Calculated properties

When Hf2Ti3C4 (C2/m) is calculated with DFT-r2SCAN, the real part of the dielectric function at 633 nm is 4.8 and the imaginary part of the dielectric function at 633 nm is 16.
We ran DFT-r2SCAN on ScRh2Ga (No. 225) and found that its L* is 74, its colour parameter a* is 9, its CIELAB b* is 7 and its C* (CIELAB color) is 11.